Simulation summary

Within HSE06@PBE, beta-B2O3 [Cmc21] is found to have a calculated smallest valence-to-conduction band gap at the same k-point of 10.84 eV.

Within DD-r²SCANH, ordered Ga₀.₅Al₀.₅As₀.₅Sb₀.₅ [#26] is found to have a calculated smallest valence-to-conduction band gap at the same k-point of 0.917 eV.